First-principles data

| Formula | Symmetry | Case | Method | Mobility of electrons at 300 K by AMSET [cm²/(V s)] | Mobility of electrons at 300 K by AMSET along the second-best axis [cm²/(V s)] | Share of polar phonons in the pure crystal's scattering of electrons at 300 K [%] | Rate at which polar phonons scatter electrons in the pure crystal at 300 K [per ps] | Mobility with 10¹⁹ electrons per cm³ at 300 K by AMSET [cm²/(V s)] | Conductivity with 10¹⁹ electrons per cm³ at 300 K by AMSET [S/cm] |
|---|---|---|---|---|---|---|---|---|---|
| TlIn$_{3}$S$_{3}$ | Pnnm | temperature: 300, bands: hse06, carriers: electrons, doping: 19 | AMSET without the carriers' screening of phonons (r2SCAN's bands fitted to HSE06's, with spin-orbit coupling) | 138 | 140 | 99 | 55.3 | 111 | 178 |